At the PBE level, Nb₃CN₂ (C2/m, No. 12) shows a unit cell volume (Z = 4) of 263.9 Å³.